First-principles data

Within optB88-vdW, Ti3MoN2 [Imm2] (remark: doubtful: it includes the strain energy of another functional's geometry) is found to have a formation energy per atom of -1.22 eV/atom.
Within r²SCAN, monoclinic TiTc₂O₆ [C2/m] is found to have a formation energy per atom of -2.19 eV/atom.
Within r²SCAN, trigonal Ce₂O₂(CN₂) [P-3m1] is found to have a formation energy per atom of -2.28 eV/atom.
Within r2SCAN+rVV10, rhombohedral SrCaTi₂O₆ [R3] (NM calculation) is found to have a formation energy per atom of -3.50 eV/atom.
Experimentally, LiH (Fm-3m) has a formation enthalpy of -90.5 kJ/mol (298.15 K). Within r²SCAN, hexagonal LiH [P6₃/mmc] is found to have a formation energy per atom of -0.45 eV/atom.
Within PET-OMat-S (machine-learned potential), orthorhombic HfMoP₂ [Imm2] is found to have a formation energy per atom of -0.90 eV/atom.
tetragonal SnRuF₈ [P4/mmm] was studied in r²SCAN, where its formation energy per atom equals -2.24 eV/atom.
Within r2SCAN+U, triclinic Cr₅F₁₃ [P-1] is found to have a formation energy per atom of -2.90 eV/atom.